Experimentally, unstrained Sc2Si2O7 (thortveitite, C2/m) has a refractive index of 1.809 (single crystal, at 589 nm, greatest principal value). HSE06+BSE predicts that thortveitite (Sc2Si2O7) (space group C2/m) (-1.2% biaxial strain in the (001) plane) has a lowest direct exciton binding energy of 1.129 eV, an E_opt (first bright exciton) of 5.922 eV and a n at 589 nm including e–h interaction of 1.869.
Measurements on CO2 (solid, Pa-3) find a refractive index of 1.41 (at 589 nm). G0W0+BSE predicts that CO2 (space group P42/mnm) (started as P42/mnm) has a lowest direct exciton binding energy of 4.693 eV and a n at 589 nm including e–h interaction of 1.486.